Computed values

AgGe5Te6 (C2/m) was studied in r2SCAN+rVV10, where its silver 4d density of states at the Fermi energy per eV per silver atom equals 0.17, its germanium 4s density of states at the Fermi energy per eV per germanium atom equals 0.18, its germanium 4p density of states at the Fermi energy per eV per germanium atom equals 0.13, its tellurium 5s density of states at the Fermi energy per eV per tellurium atom equals 0.013 and its tellurium 5p density of states at the Fermi energy per eV per tellurium atom equals 0.51.
RhSeZr3 (Cmcm) was studied in r2SCAN, where its zirconium 4d density of states at the Fermi energy per eV per zirconium atom equals 0.53, its rhodium 4d density of states at the Fermi energy per eV per rhodium atom equals 0.24 and its selenium 4p density of states at the Fermi energy per eV per selenium atom equals 0.050.
Hg2Sb4Sr3 (C2/m) was studied in r2SCAN+rVV10, where its strontium 4d density of states at the Fermi energy per eV per strontium atom equals 0.097, its mercury 5d density of states at the Fermi energy per eV per mercury atom equals 0.011, its antimony 5s density of states at the Fermi energy per eV per antimony atom equals 0.010 and its antimony 5p density of states at the Fermi energy per eV per antimony atom equals 0.18.
In2La6NiRu (R-3) was studied in r2SCAN, where its lanthanum 5d density of states at the Fermi energy per eV per lanthanum atom equals 0.83, its lanthanum 4f density of states at the Fermi energy per eV per lanthanum atom equals 0.11, its nickel 3d density of states at the Fermi energy per eV per nickel atom equals 0.12, its ruthenium 4d density of states at the Fermi energy per eV per ruthenium atom equals 0.24, its indium 5s density of states at the Fermi energy per eV per indium atom equals 0.012 and its indium 5p density of states at the Fermi energy per eV per indium atom equals 0.67.
TaZn2Ga (P4/mmm) was studied in r2SCAN, where its tantalum 5d density of states at the Fermi energy per eV per tantalum atom equals 0.48, its zinc 3d density of states at the Fermi energy per eV per zinc atom equals 0.010, its gallium 4s density of states at the Fermi energy per eV per gallium atom equals 0.003 and its gallium 4p density of states at the Fermi energy per eV per gallium atom equals 0.12.
PdRhSnTi (I-4m2) was studied in r2SCAN, where its titanium 3d density of states at the Fermi energy per eV per titanium atom equals 0.38, its rhodium 4d density of states at the Fermi energy per eV per rhodium atom equals 0.31, its palladium 4d density of states at the Fermi energy per eV per palladium atom equals 0.20, its tin 5s density of states at the Fermi energy per eV per tin atom equals 0.002 and its tin 5p density of states at the Fermi energy per eV per tin atom equals 0.17.
Within r2SCAN, In6Ni4Sr (I-42m) is found to have a strontium 4d density of states at the Fermi energy per eV per strontium atom of 0.39, a nickel 3d density of states at the Fermi energy per eV per nickel atom of 0.55, an indium 5s density of states at the Fermi energy per eV per indium atom of 0.035 and an indium 5p density of states at the Fermi energy per eV per indium atom of 0.39.
CuSn2Zr6 (P-62m) was studied in r2SCAN, where its zirconium 4d density of states at the Fermi energy per eV per zirconium atom equals 1.06, its copper 3d density of states at the Fermi energy per eV per copper atom equals 0.18, its tin 5s density of states at the Fermi energy per eV per tin atom equals 0.008 and its tin 5p density of states at the Fermi energy per eV per tin atom equals 0.20.
Within r2SCAN, V2Mn (Cmcm) is found to have a vanadium 3d density of states at the Fermi energy per eV per vanadium atom of 0.47 and a manganese 3d density of states at the Fermi energy per eV per manganese atom of 0.29.
Cr3Ir5 (Amm2) was studied in r2SCAN, where its chromium 3d density of states at the Fermi energy per eV per chromium atom equals 0.65 and its iridium 5d density of states at the Fermi energy per eV per iridium atom equals 0.46.
GaMo2Ti (Ama2) was studied in r2SCAN, where its titanium 3d density of states at the Fermi energy per eV per titanium atom equals 1.28, its molybdenum 4d density of states at the Fermi energy per eV per molybdenum atom equals 1.02, its gallium 4s density of states at the Fermi energy per eV per gallium atom equals 0.027 and its gallium 4p density of states at the Fermi energy per eV per gallium atom equals 0.29.
LaP3Rh5 (Cmcm) was studied in r2SCAN, where its lanthanum 5d density of states at the Fermi energy per eV per lanthanum atom equals 0.38, its lanthanum 4f density of states at the Fermi energy per eV per lanthanum atom equals 0.090, its rhodium 4d density of states at the Fermi energy per eV per rhodium atom equals 0.52 and its phosphorus 3p density of states at the Fermi energy per eV per phosphorus atom equals 0.21.
Within r2SCAN, B4Ru4Th (I41/acd) is found to have a thorium 6d density of states at the Fermi energy per eV per thorium atom of 0.068, a thorium 5f density of states at the Fermi energy per eV per thorium atom of 0.049, a ruthenium 4d density of states at the Fermi energy per eV per ruthenium atom of 0.18 and a boron 2p density of states at the Fermi energy per eV per boron atom of 0.053.
Zn2InSn2 (P4/mbm) was studied in r2SCAN, where its zinc 3d density of states at the Fermi energy per eV per zinc atom equals 0.009, its indium 5s density of states at the Fermi energy per eV per indium atom equals 0.12, its indium 5p density of states at the Fermi energy per eV per indium atom equals 0.30, its tin 5s density of states at the Fermi energy per eV per tin atom equals 0.065 and its tin 5p density of states at the Fermi energy per eV per tin atom equals 0.42.
Within r2SCAN, Ir3Sr2 (Cmce) is found to have a strontium 4d density of states at the Fermi energy per eV per strontium atom of 0.12 and an iridium 5d density of states at the Fermi energy per eV per iridium atom of 0.75.
CaY5Zn6 (Cmmm) was studied in r2SCAN, where its calcium 3d density of states at the Fermi energy per eV per calcium atom equals 0.46, its yttrium 4d density of states at the Fermi energy per eV per yttrium atom equals 1.12 and its zinc 3d density of states at the Fermi energy per eV per zinc atom equals 0.014.